First-principles data

ZnIn2SnSb4 [P-421m] by r2SCAN+rVV10 => density 5.70 g/cm³, energy above competing phases 5 meV/atom, cohesive energy 2.84 eV/atom
CuPt3CrS5 [Imm2] by r2SCAN+rVV10 => density 7.76 g/cm³, energy above competing phases 144 meV/atom, cohesive energy 4.65 eV/atom, states at Fermi level 0.19 per eV per atom